Simulation summary

Within r2SCAN+rVV10 shifted to the HSE06 gap, BaSrSiSe4 (P21/m) is found to have a refractive index at long wavelengths of 2.32, an electronic permittivity of 5.38, a refractive index at 589 nm of 2.44, a birefringence at long wavelengths of 0.049, a birefringence at 589 nm of 0.057 and a Abbe number of 15.
Within PET-MAD-S 1.6 (machine-learned potential), InGaAlP3 (Cmc21) is found to have an elastic Debye temperature of 388.6 K.
Within PBEsol, Sc₄Au₃In (#166) (biaxial ε∥ = -1%, (10-10) plane) is found to have a volume of 19 Å³/atom.
LiNiGeO₄ (#74) was studied in r2SCAN+U, where its effective density of valence states at 300 K equals 4.4e+19 per cm³, its distance to the next valence band of its spin equals 0.06 eV and its distance to the valence top of the other spin equals 1.21 eV.